{"compound": "rhombohedral LaCuO₃(101̄4) on top of orthorhombic YCrO₃(001)", "method": "r²SCAN+rVV10", "remark": "this method failed a lab check: work of separation", "work of separation [J/m2]": 3.42}
{"compound": "CaGa₂GeN₄(1 0 3) slab", "space_group": "I4̄2m, no. 121", "method": "r²SCAN", "specific surface energy [J/m2]": 1.7}